Calculated properties

r²SCAN gives hexagonal Zr2Fe3Sn (space group P63/mmc) a net moment of 4.76 μB/formula unit. r2SCAN+rVV10 predicts that CsAgPdBr6 (space group F-43m) has a magnetic moment per formula unit of 0.00 μB. HSE12 predicts that Ba2V3O9 (space group P21) (remark: other calculations of this phase find no net moment) has a total spin moment of 1.00 μB/formula unit. r²SCAN predicts that tetragonal CsFeF4 (space group I-42m) has a magnetic moment per formula unit of 5.00 μB. r²SCAN predicts that rhombohedral YZn4Ge2 (space group R-3m) has a net magnetic moment of 0.00 μB per formula unit. r²SCAN predicts that cubic perovskite SrSiO3 has a magnetic moment of 0.00 μB/formula unit. TPSS gives rhombohedral TiVO3 (space group R3c) (remark: not the ground state) a total spin moment of 2.97 μB per formula unit. r²SCAN gives trigonal GaGeO3 (space group P-31m) a net moment of 0.00 μB/formula unit. r2SCAN+U gives HgGa2CrCl8 (space group P-4) a total spin moment of 0.00 μB per formula unit. r2SCAN+U predicts that triclinic MgTi3V5O16 (space group P1) has a total magnetic moment per formula unit of 7.0 μB. r²SCAN predicts that tetragonal CuZn2AlS4 (space group I-42m) has a total magnetic moment of 0.00 μB/formula unit. r²SCAN gives ScSi2O6 (space group P3) (remark: the magnetic order is undecided) a magnetic moment of 0.50 μB/formula unit. r²SCAN predicts that rhombohedral GaRhF6 (space group R32) has a magnetic moment of 0.00 μB/formula unit. PBE+U gives NiZrNb2O8 (space group P2) (remark: another spin order may be lower) a total spin moment of 2.00 μB per formula unit. LDA (VWN) predicts that monoclinic CoPtNi2 (space group P2/m) (remark: another spin order may be lower) has a total magnetic moment of 3.37 μB/formula unit. r2SCAN+rVV10 predicts that pyrite FeS2 (space group Pa-3) has a net magnetic moment of 0.00 μB/formula unit. GGA-PBE predicts that orthorhombic CoIrGeSi (space group Pmm2) (remark: another spin order may be lower) has a magnetic moment per formula unit of 0.63 μB. HSE gives Hf2Ti9SbO24 (space group P2) a net magnetic moment of 0.00 μB/formula unit. r²SCAN gives rhombohedral V12Cu3Ga5N4 (space group R3) a total spin moment per formula unit of 0.00 μB. r2SCAN+rVV10 gives BaHfTeSe2 (space group Pnma) a net magnetic moment of 0.00 μB/formula unit. r²SCAN gives PtO2 (space group Pnma) a total spin moment of 0.00 μB/formula unit. r²SCAN predicts that monoclinic CaCoCrVSe6 (space group Cm) (remark: the magnetic order is undecided) has a magnetic moment per formula unit of 4.34 μB. GGA-PBE gives monoclinic V(SO4)(OH) (space group C2/c) a magnetic moment of 2.0 μB per formula unit. r²SCAN gives CuMg2AlSe4 (space group I-4) a magnetic moment per formula unit of 0.00 μB. r²SCAN predicts that monoclinic Ti7SnNb4O26 (space group P2/m) has a net magnetic moment per f.u. of 0.00 μB. r²SCAN predicts that cubic ZrCoNiIn (space group F-43m) has a magnetic moment of 1.99 μB per formula unit. optB86b-vdW predicts that orthorhombic Ta2Al3Co3 (space group C222) (remark: another spin order may be lower) has a magnetic moment of 1.30 μB/formula unit. r²SCAN gives hexagonal Sr2Pd12Ga7 (space group P-6) a net magnetic moment per f.u. of 0.00 μB. LDA gives NaCrHfTe4 (space group Cm) (remark: other calculations of this phase find no net moment) a net magnetic moment of 3.00 μB/formula unit. r2SCAN+U gives orthorhombic KV2F5 (space group Imm2) a net magnetic moment per f.u. of 0.00 μB. r2SCAN+rVV10 gives orthorhombic CsRb2NaBr4 (space group Pmm2) a net magnetic moment of 0.00 μB per formula unit. GGA-PBEsol gives trigonal VCo2 (space group P-3m1) (remark: another spin order may be lower) a total magnetic moment of 1.41 μB per formula unit.